Computed values

SrRuIrGa₂ (space group I-4m2); r²SCAN; quadrupole coupling size (Ru) 56.4 MHz; highest NQR line (Ru) 16.9 MHz; field gradient Vzz (Ga) 3.37 ×10²¹ V/m²; field gradient's asymmetry (Ga) 0.27; quadrupole coupling size (Ga) 13.9 MHz; highest NQR line (Ga) 7.05 MHz
Dy₂InGe₂ (space group P4/mbm); r²SCAN; quadrupole coupling size (Ge) 54.2 MHz; highest NQR line (Ge) 9.01 MHz
KBa₂Ta₃O₁₀ (space group P4/mmm); r²SCAN; quadrupole coupling size (Ba) 18.7 MHz; highest NQR line (Ba) 9.33 MHz
Mg₂GaGe (space group Amm2); r²SCAN; quadrupole coupling size (Ge) 8.08 MHz; highest NQR line (Ge) 1.34 MHz
CuHg₂GaSe₄ (space group I-4); r2SCAN+rVV10; quadrupole coupling size (Ga) 2.49 MHz; highest NQR line (Ga) 1.24 MHz; field gradient Vzz (Se) 10.3 ×10²¹ V/m²; field gradient's asymmetry (Se) 0.99
Ca₂Ge₂Bi (space group Cmmm); r2SCAN+rVV10; quadrupole coupling size (Ge) 49.6 MHz; highest NQR line (Ge) 8.24 MHz; field gradient Vzz (Bi) 87.8 ×10²¹ V/m²; field gradient's asymmetry (Bi) 0.32; quadrupole coupling size (Bi) 896 MHz; highest NQR line (Bi) 148 MHz
Nb₄InGaB₂ (space group P-6m2); r²SCAN; quadrupole coupling size (Ga) 57.1 MHz; highest NQR line (Ga) 28.5 MHz; field gradient Vzz (B) 0.03 ×10²¹ V/m²
Sc₂AuAl₂ (space group P4/mbm); r²SCAN; quadrupole coupling size (Al) 5.45 MHz; highest NQR line (Al) 1.63 MHz